First-principles data

| Compound | Symmetry | Functional | Remark | Calculated onset energy in excess of the band gap E_g [eV] | Direct-transition absorption onset at α = 10 × 10⁴ cm⁻¹ [eV] | Direct absorption coefficient at 589 nm [per μm] | Ideal solar cell efficiency for a 0.5 μm thick absorber with direct absorption only [%] |
|---|---|---|---|---|---|---|---|
| MgB9N | R-3m | r2SCAN shifted to the HSE06 gap | - | 0.67 | 4.09 | 0.00 | 4.9 |
| Ba8RhAs3Br4 | No. 166 | r2SCAN+rVV10 shifted to the HSE06 gap | - | 0.16 | 2.18 | 2.1 | 19.7 |
| Rb2AcUS4 | No. 10 | r2SCAN+rVV10 shifted to the HSE06 gap | - | 0.00 | 1.49 | 6.9 | 31.0 |
| BaPtCl6 | R-3m | r2SCAN+rVV10 shifted to the HSE06 gap | - | 0.22 | 3.48 | 0.00 | 4.8 |
| RbKNbBr6 | No. 163 | r2SCAN+rVV10 shifted to the HSE06 gap | - | 0.12 | 3.42 | 0.00 | 10.3 |
| Ag2BeSnSe4 | No. 121 | r2SCAN+rVV10 shifted to the HSE06 gap | - | 0.00 | 1.78 | 8.1 | 24.0 |
| FrBiSe2 | No. 166 | r2SCAN+rVV10 shifted to the HSE06 gap | - | 0.63 | 2.43 | 0.56 | 14.1 |
| Rb2CuAuBr6 | I4/mmm | r2SCAN+rVV10 shifted to the HSE06 gap | - | 0.07 | 0.82 | 31 | 21.9 |
| Ag4I2BrCl | No. 121 | r2SCAN+rVV10 shifted to the HSE06 gap | - | 0.10 | 3.87 | 0.00 | 10.6 |
| NaCd2AlSe4 | No. 121 | r2SCAN+rVV10 shifted to the HSE06 gap | - | 0.14 | 3.50 | 0.00 | 12.6 |
| Ag5IF4 | No. 12 | r2SCAN shifted to the HSE06 gap | - | 0.74 | 3.22 | 2.9 | 22.3 |
| PbSe2 | No. 58 | r2SCAN shifted to the HSE06 gap+SOC | - | 0.18 | 0.95 | 21 | 7.6 |
| La3BiSe6 | No. 36 | r2SCAN+rVV10 shifted to the HSE06 gap | - | 0.14 | 2.36 | 0.15 | 18.3 |
| GaAsO4 | No. 109 | r2SCAN shifted to the HSE06 gap | - | 0.59 | 4.56 | 0.00 | 4.5 |
| Na3Er3ThTe8 | No. 166 | r2SCAN+rVV10 shifted to the HSE06 gap | 4f levels left out | 0.67 | 2.68 | 0.29 | 13.2 |
| Sc2Te3 | No. 2 | r2SCAN+rVV10 shifted to the HSE06 gap | - | 0.63 | 1.81 | 20 | 14.2 |
| Li4VTe3O12 | No. 3 | r2SCAN shifted to the HSE06 gap | - | 0.26 | 3.25 | 0.00 | 5.2 |
| K2SmBiSe4 | No. 10 | r2SCAN+rVV10 shifted to the HSE06 gap | 4f levels left out | 0.23 | 3.20 | 0.00 | 8.4 |
| RbF2 | No. 139 | r2SCAN shifted to the HSE06 gap | - | 0.02 | 4.88 | 0.00 | 0.0 |
| BaCu2ZrS4 | No. 23 | r2SCAN shifted to the HSE06 gap | - | 0.22 | 2.87 | 0.00 | 13.6 |
| Sr2GeSe4 | P21 | r2SCAN+rVV10 shifted to the HSE06 gap | - | 0.05 | 3.21 | 0.00 | 9.1 |
| InSb2O4Cl | P4/mmm | r2SCAN shifted to the HSE06 gap | - | 0.74 | 4.20 | 0.00 | 5.3 |
| Sr2CdAsP | No. 36 | r2SCAN+rVV10 shifted to the HSE06 gap | - | 0.18 | 2.44 | 3.9 | 26.1 |
| RuH2Cl6 | No. 15 | r2SCAN+rVV10 shifted to the HSE06 gap | - | 0.00 | 1.49 | 1.7 | 25.3 |